DFT results

r2SCAN with the coupling to phonons predicts that Li3Mo2N4 (#166) (spin-orbit: if heavy) has a Sommerfeld coefficient γ in r2SCAN, with any correction for spin-orbit coupling of 5.90 mJ/(mol K²). r2SCAN with the coupling to phonons predicts that Y2Rh9B6 (#191) has a Sommerfeld coefficient γ in r2SCAN, with any correction for spin-orbit coupling of 7.85 mJ/(mol K²). r2SCAN with the coupling to phonons gives YSc2Zr2N5 (#166) (spin-orbit: if heavy) a Sommerfeld coefficient γ in r2SCAN, with any correction for spin-orbit coupling of 6.57 mJ/(mol K²). Eliashberg theory (on r2SCAN's linear response, with PBEsol's spin-orbit correction) gives LuPtIn (P-62m) a Sommerfeld coefficient γ in r2SCAN, with any correction for spin-orbit coupling of 7.47 mJ/(mol K²), a superconducting temperature by anisotropic Eliashberg theory in r2SCAN, with any correction for spin-orbit coupling of 1.0 K, an electron-phonon coupling λ of 0.52, a superconducting temperature by isotropic Eliashberg theory of 0.9 K, a London penetration depth without defects of 66 nm and a coherence length without defects in r2SCAN, with any correction for spin-orbit coupling of 390 nm. Eliashberg theory (on r2SCAN's linear response, with PBEsol's spin-orbit correction) predicts that NiPtGe2 (#11) has a Sommerfeld coefficient γ in r2SCAN, with any correction for spin-orbit coupling of 4.68 mJ/(mol K²), a superconducting temperature by anisotropic Eliashberg theory in r2SCAN, with any correction for spin-orbit coupling of 0.1 K, an electron-phonon coupling λ of 0.37, a superconducting temperature by isotropic Eliashberg theory of 0.1 K, a London penetration depth without defects of 51 nm and a coherence length without defects in r2SCAN, with any correction for spin-orbit coupling of 4991 nm. r2SCAN with the coupling to phonons predicts that V4C3 (#65) has a Sommerfeld coefficient γ in r2SCAN, with any correction for spin-orbit coupling of 15.82 mJ/(mol K²). Eliashberg theory (on r2SCAN's linear response, with PBEsol's spin-orbit correction) predicts that HfTe3 (P21/m) has a Sommerfeld coefficient γ in r2SCAN, with any correction for spin-orbit coupling of 5.07 mJ/(mol K²), a superconducting temperature by anisotropic Eliashberg theory in r2SCAN, with any correction for spin-orbit coupling of 3.7 K, an electron-phonon coupling λ of 0.60, a superconducting temperature by isotropic Eliashberg theory of 1.6 K, a London penetration depth without defects in r2SCAN, with any correction for spin-orbit coupling of 82 nm and a coherence length without defects in r2SCAN, with any correction for spin-orbit coupling of 300 nm. r2SCAN with the coupling to phonons gives Y4Se3S (#65) a Sommerfeld coefficient γ in r2SCAN, with any correction for spin-orbit coupling of 10.63 mJ/(mol K²). r2SCAN with the coupling to phonons predicts that Zr2Nb3MoB12 (#191) (spin-orbit: if heavy) has a Sommerfeld coefficient γ in r2SCAN, with any correction for spin-orbit coupling of 23.26 mJ/(mol K²). r2SCAN with the coupling to phonons gives ZrNb5C4 (#12) a Sommerfeld coefficient γ in r2SCAN, with any correction for spin-orbit coupling of 13.55 mJ/(mol K²). r2SCAN with the coupling to phonons predicts that Nb4MoGaAl2 (#140) (spin-orbit: if heavy) has a Sommerfeld coefficient γ in r2SCAN, with any correction for spin-orbit coupling of 29.41 mJ/(mol K²). Eliashberg theory (on r2SCAN's linear response, with PBEsol's spin-orbit correction) predicts that La2Pt3Si (#25) has a Sommerfeld coefficient γ in r2SCAN, with any correction for spin-orbit coupling of 12.40 mJ/(mol K²), a superconducting temperature by anisotropic Eliashberg theory in r2SCAN, with any correction for spin-orbit coupling of 2.3 K, an electron-phonon coupling λ in r2SCAN, with any correction for spin-orbit coupling of 0.61, a superconducting temperature by isotropic Eliashberg theory in r2SCAN, with any correction for spin-orbit coupling of 1.8 K, a spread of the superconducting gap over the Fermi surface in r2SCAN, with any correction for spin-orbit coupling of 72 % and a London penetration depth without defects in r2SCAN, with any correction for spin-orbit coupling of 76 nm. r2SCAN with the coupling to phonons predicts that Ti6NbCN6 (#160) (spin-orbit: if heavy) has a Sommerfeld coefficient γ in r2SCAN, with any correction for spin-orbit coupling of 26.02 mJ/(mol K²). Eliashberg theory (on r2SCAN's linear response, with PBEsol's spin-orbit correction) predicts that TaNbCo (#69) has a Sommerfeld coefficient γ in r2SCAN, with any correction for spin-orbit coupling of 9.20 mJ/(mol K²), a superconducting temperature by anisotropic Eliashberg theory in r2SCAN, with any correction for spin-orbit coupling of 2.5 K, an electron-phonon coupling λ of 0.57, a superconducting temperature by isotropic Eliashberg theory of 2.3 K, a London penetration depth without defects in r2SCAN, with any correction for spin-orbit coupling of 74 nm and a coherence length without defects of 105 nm. Eliashberg theory (on r2SCAN's linear response, with PBEsol's spin-orbit correction) gives protactinium monocarbide (#194) a Sommerfeld coefficient γ in r2SCAN, with any correction for spin-orbit coupling of 4.34 mJ/(mol K²), a superconducting temperature by anisotropic Eliashberg theory in r2SCAN, with any correction for spin-orbit coupling of 0.0 K, an electron-phonon coupling λ of 0.32, a superconducting temperature by isotropic Eliashberg theory in r2SCAN, with any correction for spin-orbit coupling of 0.0 K, a product of λ and the phonons' mean square energy in r2SCAN, with any correction for spin-orbit coupling of 355 meV² and a logarithmic mean energy of the phonons that couple of 24.0 meV. Eliashberg theory (on r2SCAN's linear response, with PBEsol's spin-orbit correction) gives Ti2TaSn (#63) a Sommerfeld coefficient γ in r2SCAN, with any correction for spin-orbit coupling of 12.61 mJ/(mol K²), a superconducting temperature by anisotropic Eliashberg theory in r2SCAN, with any correction for spin-orbit coupling of 1.3 K, an electron-phonon coupling λ in r2SCAN, with any correction for spin-orbit coupling of 0.49, a superconducting temperature by isotropic Eliashberg theory in r2SCAN, with any correction for spin-orbit coupling of 1.2 K, a spread of the superconducting gap over the Fermi surface in r2SCAN, with any correction for spin-orbit coupling of 30 % and a London penetration depth without defects in r2SCAN, with any correction for spin-orbit coupling of 81 nm. r2SCAN with the coupling to phonons predicts that Ti8CN7 (#225) has a Sommerfeld coefficient γ in r2SCAN, with any correction for spin-orbit coupling of 23.67 mJ/(mol K²). Eliashberg theory (on r2SCAN's linear response, with PBEsol's spin-orbit correction) predicts that Hf5B6 (#65) has a Sommerfeld coefficient γ in r2SCAN, with any correction for spin-orbit coupling of 9.47 mJ/(mol K²), a superconducting temperature by anisotropic Eliashberg theory in r2SCAN, with any correction for spin-orbit coupling of 0.0 K, an electron-phonon coupling λ of 0.29, a superconducting temperature by isotropic Eliashberg theory in r2SCAN, with any correction for spin-orbit coupling of 0.0 K, a product of λ and the phonons' mean square energy in r2SCAN, with any correction for spin-orbit coupling of 480 meV² and a logarithmic mean energy of the phonons that couple of 27.4 meV. r2SCAN with the coupling to phonons gives Li5Si3 (#166) (spin-orbit: if heavy) a Sommerfeld coefficient γ in r2SCAN, with any correction for spin-orbit coupling of 4.40 mJ/(mol K²). r2SCAN with the coupling to phonons gives ZrNbN (P4/mmm) (spin-orbit: if heavy) a Sommerfeld coefficient γ in r2SCAN, with any correction for spin-orbit coupling of 7.31 mJ/(mol K²). Eliashberg theory (on r2SCAN's linear response, with PBEsol's spin-orbit correction) predicts that Pd2PtCu (#65) has a Sommerfeld coefficient γ in r2SCAN, with any correction for spin-orbit coupling of 11.07 mJ/(mol K²), a superconducting temperature by anisotropic Eliashberg theory in r2SCAN, with any correction for spin-orbit coupling of 0.0 K, an electron-phonon coupling λ in r2SCAN, with any correction for spin-orbit coupling of 0.27, a superconducting temperature by isotropic Eliashberg theory in r2SCAN, with any correction for spin-orbit coupling of 0.0 K, a product of λ and the phonons' mean square energy of 67.8 meV² and a logarithmic mean energy of the phonons that couple in r2SCAN, with any correction for spin-orbit coupling of 13.8 meV. Eliashberg theory (on r2SCAN's linear response, with PBEsol's spin-orbit correction) gives ScHf2N3 (#164) a Sommerfeld coefficient γ in r2SCAN, with any correction for spin-orbit coupling of 5.63 mJ/(mol K²), a superconducting temperature by anisotropic Eliashberg theory in r2SCAN, with any correction for spin-orbit coupling of 4.9 K, an electron-phonon coupling λ of 0.59, a superconducting temperature by isotropic Eliashberg theory in r2SCAN, with any correction for spin-orbit coupling of 4.4 K, a spread of the superconducting gap over the Fermi surface in r2SCAN, with any correction for spin-orbit coupling of 55 % and a London penetration depth without defects in r2SCAN, with any correction for spin-orbit coupling of 35 nm. r2SCAN with the coupling to phonons predicts that Ti4NbC3N2 (#71) has a Sommerfeld coefficient γ in r2SCAN, with any correction for spin-orbit coupling of 12.97 mJ/(mol K²). r2SCAN with the coupling to phonons predicts that Mg2CdB2 (#166) (spin-orbit: if heavy) has a Sommerfeld coefficient γ in r2SCAN, with any correction for spin-orbit coupling of 3.07 mJ/(mol K²).